DFT results

With DFT (r2SCAN), we obtain for KAmMo2O8 (space group C2/c, No. 15) a Mo–O nearest-neighbor distance of 1.74 Å, an Am–O nearest-neighbor distance of 2.34 Å and a K–O nearest-neighbor distance of 2.78 Å.